Computed values

| crystal | symmetry | experiment | functional | result |
|---|---|---|---|---|
| La2Po5O13 | I-4m2 | - | hybrid DFT (HSE06) | clamped-ion dielectric permittivity ε(∞) 5.93; lowest optical phonon frequency at Γ -149 1/cm; highest phonon frequency at Γ with the non-analytical term correction 574 1/cm |
| triclinic AsN2H6 | P-1 | - | r²SCAN+rVV10 shifted to the HSE06 gap | clamped-ion dielectric permittivity ε(∞) 12.5; real part of the complex refractive index at 589 nm 1.69; Δn (long-wavelength limit) 3.808; birefringence Δn at 589 nm 1.349; threshold energy for direct absorption of 1 per micrometer 0.61 eV |
| ScTaS4 | C2/m | - | hybrid DFT (HSE06) | clamped-ion dielectric permittivity ε(∞) 8.99; optical refractive index 3.00; optical anisotropy Δn 1.068; reflectance in the transparent region below the gap 0.250; electronic polarizability 22.1 Å³ per formula unit |
| rhombohedral TiP2S6 | R3 | - | r²SCAN and r²SCAN+rVV10 | clamped-ion dielectric permittivity ε(∞) 7.48; phonon contribution to the static permittivity 4.59; optical refractive index 2.73; optical anisotropy Δn 0.639; reflectance in the transparent region below the gap 0.216; electronic polarizability 32.4 Å³ per formula unit |
| MgCdTe2 | I-42d | - | r²SCAN and r²SCAN+rVV10 | clamped-ion dielectric permittivity ε(∞) 6.01; phonon contribution to the static permittivity 2.61; optical refractive index 2.45; optical anisotropy Δn 0.003; reflectance in the transparent region below the gap 0.177; electronic polarizability 20.3 Å³ per formula unit |
| Cu2GaAlSe4 | I-42m | CuAl0.5Ga0.5Se2 (alloy, I-42d): electronic permittivity = 6.48 (single crystal, in the basal plane, from reflectivity at 3000-4000 cm-1, infrared reflectivity) | DFT (r2SCAN) | clamped-ion dielectric permittivity ε(∞) 8.22; phonon contribution to the static permittivity 2.22; optical refractive index 2.87; optical anisotropy Δn 0.082; reflectance in the transparent region below the gap 0.233; electronic polarizability 29.3 Å³ per formula unit |
| trigonal BaYAgF6 | P-31c | - | DFT (r2SCAN) | clamped-ion dielectric permittivity ε(∞) 2.19; optical refractive index 1.48; optical anisotropy Δn 0.034; reflectance in the transparent region below the gap 0.037; electronic polarizability 11.8 Å³ per formula unit; wavenumber of the highest-lying longitudinal polar phonon 459 1/cm |
| trigonal Ca3P6O6N8 | P-3 | - | DFT (r2SCAN) | clamped-ion dielectric permittivity ε(∞) 3.56; phonon contribution to the static permittivity 25.7; optical refractive index 1.89; optical anisotropy Δn 0.081; reflectance in the transparent region below the gap 0.094; electronic polarizability 29.0 Å³ per formula unit |
| monoclinic BaSr5O6 | C2/m | - | DFT (r2SCAN) | clamped-ion dielectric permittivity ε(∞) 3.59; phonon contribution to the static permittivity 17.4; optical refractive index 1.90; optical anisotropy Δn 0.001; reflectance in the transparent region below the gap 0.096; electronic polarizability 23.7 Å³ per formula unit |
| orthorhombic Y3MnO7 | C222_1 | - | r²SCAN+U and HSE06 | clamped-ion dielectric permittivity ε(∞) 5.13; phonon contribution to the static permittivity 13.0; optical refractive index 2.27; optical anisotropy Δn 0.265; reflectance in the transparent region below the gap 0.150; electronic polarizability 19.2 Å³ per formula unit |
| Ca2ScMoO6 | P21/c | - | r²SCAN+U and HSE06 | clamped-ion dielectric permittivity ε(∞) 4.69; phonon contribution to the static permittivity 25.4; optical refractive index 2.17; optical anisotropy Δn 0.037; reflectance in the transparent region below the gap 0.136; electronic polarizability 15.9 Å³ per formula unit |
| triclinic KSn(SO4)F | P-1 | - | hybrid DFT (HSE06) | clamped-ion dielectric permittivity ε(∞) 2.66; optical refractive index 1.63; optical anisotropy Δn 0.093; reflectance in the transparent region below the gap 0.057; electronic polarizability 11.3 Å³ per formula unit |
| hexagonal Cs3Zr2I9 | P6_3/mmc | - | r²SCAN and r²SCAN+rVV10 | clamped-ion dielectric permittivity ε(∞) 4.77; phonon contribution to the static permittivity 3.61; optical refractive index 2.18; optical anisotropy Δn 0.094; reflectance in the transparent region below the gap 0.138; electronic polarizability 78.7 Å³ per formula unit |
| CuNiP2O7 | C2 | - | r²SCAN+U and HSE06 | clamped-ion dielectric permittivity ε(∞) 3.17; phonon contribution to the static permittivity 8.32; optical refractive index 1.78; optical anisotropy Δn 0.076; reflectance in the transparent region below the gap 0.079; electronic polarizability 11.7 Å³ per formula unit |
| BaF4 | P21/m | - | hybrid DFT (HSE06) | clamped-ion dielectric permittivity ε(∞) 3.66; optical refractive index 1.91; optical anisotropy Δn 1.083; reflectance in the transparent region below the gap 0.098; electronic polarizability 7.88 Å³ per formula unit |
| monoclinic Sr2Al2GeO7 | P2_1 | - | hybrid DFT (HSE06) | clamped-ion dielectric permittivity ε(∞) 2.81; optical refractive index 1.68; optical anisotropy Δn 0.003; reflectance in the transparent region below the gap 0.064; electronic polarizability 15.0 Å³ per formula unit |
| Na3TiF6 | P21/c | - | HSE06, on the structure from r²SCAN+U | clamped-ion dielectric permittivity ε(∞) 1.96 |
| Sr2Ta2O7 | Cmc21 | - | DFT (r2SCAN) | clamped-ion dielectric permittivity ε(∞) 4.12; optical refractive index 2.03; optical anisotropy Δn 0.082; reflectance in the transparent region below the gap 0.116; electronic polarizability 18.7 Å³ per formula unit; wavenumber of the highest-lying longitudinal polar phonon 879 1/cm |
| monoclinic CaGa2TeO6 | C2/c | - | hybrid DFT (HSE06) | clamped-ion dielectric permittivity ε(∞) 3.65; optical refractive index 1.91; optical anisotropy Δn 0.128; reflectance in the transparent region below the gap 0.098; electronic polarizability 15.1 Å³ per formula unit |
| tetragonal Ba3Ga2O6 | I4/mmm | - | DFT (r2SCAN) | clamped-ion dielectric permittivity ε(∞) 4.22; phonon contribution to the static permittivity 14.1; optical refractive index 2.05; optical anisotropy Δn 0.110; reflectance in the transparent region below the gap 0.119; electronic polarizability 21.0 Å³ per formula unit |
| tetragonal Sr3Fe2O4Cl2 | I4/mmm | - | r²SCAN+U and HSE06 | clamped-ion dielectric permittivity ε(∞) 3.93; phonon contribution to the static permittivity 8.55; optical refractive index 1.98; optical anisotropy Δn 0.054; reflectance in the transparent region below the gap 0.109; electronic polarizability 21.6 Å³ per formula unit |
| tetragonal calcium squarate (CaC4O4) | I4_1/amd | - | hybrid DFT (HSE06) | clamped-ion dielectric permittivity ε(∞) 2.67; optical refractive index 1.63; optical anisotropy Δn 0.308; reflectance in the transparent region below the gap 0.058; electronic polarizability 10.4 Å³ per formula unit |
| apatite-type strontium vanadate fluoride | - | refractive index = 1.8576 (at 589 nm, middle principal value) | hybrid DFT (HSE06) | clamped-ion dielectric permittivity ε(∞) 3.10; optical refractive index 1.76; optical anisotropy Δn 0.012; reflectance in the transparent region below the gap 0.076; electronic polarizability 31.7 Å³ per formula unit |
| RbKS | Pnma | - | hybrid DFT (HSE06) | clamped-ion dielectric permittivity ε(∞) 3.21; optical refractive index 1.79; optical anisotropy Δn 0.007; reflectance in the transparent region below the gap 0.080; electronic polarizability 9.60 Å³ per formula unit |